Task: estimate the r²SCAN result for sodium copper trifluoride (NaCuF₃) (Pnma).
Answer: largest atomic moment 0.74 μB, magnetisation 0.00 T and lead of parallel spins over the best other order -27 meV per magnetic atom

Q: What does r²SCAN+U give for Mo₁₈O₄₉ (P2/m) (remark: the magnetic order is undecided)?
A: The largest atomic moment is 0.76 μB, the magnetisation is 0.06 T and the size of the spin polarisation at Fermi level is 27 %.

Task: estimate the r²SCAN result for ScCoSi (P6₃/mmc).
Answer: largest atomic moment 0.89 μB, magnetisation 0.00 T, size of the spin polarisation at Fermi level 0.0 % and lead of parallel spins over the best other order -37 meV per magnetic atom

Q: What does r²SCAN give for EuHfO2(PO4) (Fmm2) (remark: the magnetic order is undecided)?
A: The largest atomic moment is 5.93 μB, the magnetisation is 0.65 T and the lead of parallel spins over the best other order is 0.0 meV per magnetic atom.

Task: estimate the r²SCAN result for SrCu₂O₃ (Pmmm).
Answer: largest atomic moment 0.54 μB, magnetisation 0.00 T, size of the spin polarisation at Fermi level 0.0 % and lead of parallel spins over the best other order -50 meV per magnetic atom

Task: estimate the r²SCAN result for EuSO4 (F-43m).
Answer: largest atomic moment 6.91 μB, magnetisation 0.91 T and lead of parallel spins over the best other order 1 meV per magnetic atom

Task: estimate the r²SCAN result for lithium iron hydroxyphosphate (LiFe(PO₄)(OH)) (P1̄).
Answer: largest atomic moment 3.99 μB, magnetisation 0.00 T and lead of parallel spins over the best other order -78 meV per magnetic atom

Task: estimate the r²SCAN+U result for Ni4MnO5 (R-3m).
Answer: largest atomic moment 4.18 μB, magnetisation 0.00 T and lead of parallel spins over the best other order -105 meV per magnetic atom